Simulation summary

MoNbSe8W2 in Imm2 was studied in DFT (LDA), where its unit cell volume equals 474.2 Å³, its number of atoms in the cell equals 24 and its volume per atom equals 19.76 Å³. Zn2TeS in P-4m2 was studied in DFT-PBE, where its unit cell volume (4 atoms) equals 97.50 Å³. Within MS0, La2PTe in P4/mmm is found to have a unit cell volume (Z = 1) of 122.6 Å³. Within DFT-PBEsol, GaMg2SiSr2 in P2_1/m is found to have a unit cell volume (12 atoms) of 312.9 Å³. Within MACE-MPA-0 (machine-learned potential), KLiNb2S6 in R32 is found to have a unit cell volume (hexagonal axes) of 646.8 Å³, a number of atoms in the cell of 30 and a volume per atom of 21.56 Å³. Within DFT-HSE06, C2HfNbW in R3m is found to have a unit cell volume (hexagonal axes, 15 atoms) of 193.0 Å³. Within DFT-PBEsol, Ni2RuSi5Ti in P3m1 is found to have a unit cell volume (Z = 1) of 126.2 Å³. HfSnO4 in P2/c was studied in DFT-r2SCAN, where its unit cell volume equals 145.1 Å³ and its number of formula units Z equals 2. LiNbO3-type lithium metatantalate was studied in MACE-MPA-0+D3(BJ) (machine-learned potential), where its unit cell volume (hexagonal axes, Z = 6) equals 317.2 Å³. aluminium arsenide was studied in DFT (LDA), where its unit cell volume (Z = 4) equals 179.1 Å³. In2Pd5Sn in I4/mmm was studied in DFT-r2SCAN, where its unit cell volume equals 269.0 Å³ and its number of formula units Z equals 2. YbCrO3 in Pnma was studied in DFT-r2SCAN, where its unit cell volume equals 213.0 Å³ and its number of formula units Z equals 4. lead hafnium oxide in R-3 was studied in DFT-PBEsol, where its unit cell volume (hexagonal axes, Z = 6) equals 494.0 Å³. In2O7W2 in Pbam was studied in DFT-r2SCAN, where its unit cell volume equals 334.6 Å³ and its number of atoms in the cell equals 22. AcMg2Pd2 in I4/mmm was studied in DFT-r2SCAN, where its unit cell volume (10 atoms) equals 224.6 Å³. Within LAK, Pd in Fm-3m is found to have a unit cell volume of 65.49 Å³, a number of atoms in the cell of 4 and a volume per atom of 16.37 Å³.